Q: What does r²SCAN give for the (101) face of Al2Ti6N in I4/mmm?
A: The work function φ is 4.22 eV.

Q: What does QSGW give for zinc-blende CdS (+0.75% [111] uniaxial strain)?
A: The computed direct gap E_g,dir is 2.615 eV.
Experimentally, unstrained CdS (cubic, F-43m) has a band gap of 2.41 eV.

Task: estimate the r²SCAN result for Tb4Gd3CaN8 in R-3m (remark: 4f moments left out; the magnetic order is undecided).
Answer: net spin moment 1.25 μB per atom

Q: What does r²SCAN give for Ni8SiAs2 in C2/m?
A: The unscreened Drude plasma frequency ħω_p is 3.42 eV, the lowest principal unscreened plasma frequency is 2.72 eV, the lowest plasmon frequency is 19.50 eV, the plasmonic FOM (−Re ε/Im ε) at 633 nm is 0.24, the solar absorptance of an opaque sample is 41 % and the visible light transmission (VLT) through a 10 nm film is 30 %.

Task: estimate the r2SCAN+SOC result for C14H18O10S2 in P-1.
Answer: spin-orbit-induced spin splitting in the valence band 0.00 meV, spin-splitting parameter α of the valence band 0.00 eV Å, conduction-band spin splitting 0.00 meV and spin-splitting parameter α of the conduction band 0.00 eV Å

Q: What does r²SCAN give for CoMnGe in P-62m?
A: The density of states at the Fermi level is 0.43 per eV per atom.

Q: What does r²SCAN give for Al2LaSr2O7 in I4/mmm?
A: The Curie temperature is 115 K, the mean-field transition temperature T_MF is 156 K, the Curie-Weiss temperature θ_CW is 156 K and the bandwidth of spin-wave excitations is 842 meV.

Q: What does r²SCAN give for Rh2LaSi2 in I4/mmm?
A: The lattice vibrational free energy at 50 K is 39 meV atom⁻¹, the lattice vibrational free energy at 100 K is 36 meV atom⁻¹, the lattice vibrational free energy at 200 K is 21 meV atom⁻¹, the lattice vibrational free energy at 298 K is -4 meV atom⁻¹, the lattice vibrational free energy at 600 K is -122 meV atom⁻¹ and the lattice vibrational free energy at 1000 K is -338 meV atom⁻¹.